r2SCAN+rVV10 shifted to the HSE06 gap gives C4H6AuClN2 [P-1, no. 2] a direct-transition absorption onset at α = 1 × 10⁴ cm⁻¹ of 4.48 eV, a calculated blueshift of the absorption onset from the bandgap of 0.05 eV, a direct-transition absorption onset at α = 10 × 10⁴ cm⁻¹ of 5.07 eV, an α_dir(589 nm) of 0.00 per μm and a limiting efficiency of a 0.5-micrometre-thick solar cell based on the direct absorption spectrum of 0.0 %.

r2SCAN+rVV10 shifted to the HSE06 gap gives delafossite KErSe2 (remark: 4f levels left out) a direct-transition absorption onset at α = 1 × 10⁴ cm⁻¹ of 3.70 eV, a calculated blueshift of the absorption onset from the bandgap of 0.95 eV, a direct-transition absorption onset at α = 10 × 10⁴ cm⁻¹ of 3.76 eV, an α_dir(589 nm) of 0.00 per μm and a limiting efficiency of a 0.5-micrometre-thick solar cell based on the direct absorption spectrum of 0.4 %.

r2SCAN+U shifted to the HSE06 gap gives CeFe(PO4)2 [P-3, no. 147] a direct-transition absorption onset at α = 1 × 10⁴ cm⁻¹ of 2.84 eV, a calculated blueshift of the absorption onset from the bandgap of 0.05 eV, a direct-transition absorption onset at α = 10 × 10⁴ cm⁻¹ of 4.84 eV, an α_dir(589 nm) of 0.00 per μm and a limiting efficiency of a 0.5-micrometre-thick solar cell based on the direct absorption spectrum of 1.9 %.

r2SCAN+rVV10 shifted to the HSE06 gap gives C6H12Cl2GeSe2 [Cmc21] a direct-transition absorption onset at α = 1 × 10⁴ cm⁻¹ of 3.38 eV, a calculated blueshift of the absorption onset from the bandgap of 0.10 eV, a direct-transition absorption onset at α = 10 × 10⁴ cm⁻¹ of 3.43 eV, an α_dir(589 nm) of 0.00 per μm and a limiting efficiency of a 0.5-micrometre-thick solar cell based on the direct absorption spectrum of 1.8 %.

r2SCAN+rVV10 shifted to the HSE06 gap predicts that RbTmSiSe4 [P21/m] (remark: 4f levels left out) has a direct-transition absorption onset at α = 1 × 10⁴ cm⁻¹ of 3.32 eV, a calculated blueshift of the absorption onset from the bandgap of 0.54 eV, a direct-transition absorption onset at α = 10 × 10⁴ cm⁻¹ of 3.90 eV, an α_dir(589 nm) of 0.00 per μm and a limiting efficiency of a 0.5-micrometre-thick solar cell based on the direct absorption spectrum of 2.1 %.

r2SCAN shifted to the HSE06 gap predicts that NaLi(NO3)2 [C2/c, no. 15] has a direct-transition absorption onset at α = 1 × 10⁴ cm⁻¹ of 5.61 eV, a calculated blueshift of the absorption onset from the bandgap of 0.60 eV, a direct-transition absorption onset at α = 10 × 10⁴ cm⁻¹ of 6.20 eV, an α_dir(589 nm) of 0.00 per μm and a limiting efficiency of a 0.5-micrometre-thick solar cell based on the direct absorption spectrum of 0.0 %.

r2SCAN shifted to the HSE06 gap predicts that Li2NdReN4 [Pmn21, no. 31] (remark: 4f levels left out) has a direct-transition absorption onset at α = 1 × 10⁴ cm⁻¹ of 3.27 eV, a calculated blueshift of the absorption onset from the bandgap of 0.04 eV, a direct-transition absorption onset at α = 10 × 10⁴ cm⁻¹ of 3.53 eV, an α_dir(589 nm) of 0.00 per μm and a limiting efficiency of a 0.5-micrometre-thick solar cell based on the direct absorption spectrum of 2.4 %.

r2SCAN+rVV10 shifted to the HSE06 gap gives Tm(OH)2Br [P21/m, no. 11] (remark: 4f levels left out) a direct-transition absorption onset at α = 1 × 10⁴ cm⁻¹ of 5.82 eV, a calculated blueshift of the absorption onset from the bandgap of 0.54 eV, a direct-transition absorption onset at α = 10 × 10⁴ cm⁻¹ of 6.19 eV, an α_dir(589 nm) of 0.00 per μm and a limiting efficiency of a 0.5-micrometre-thick solar cell based on the direct absorption spectrum of 0.0 %.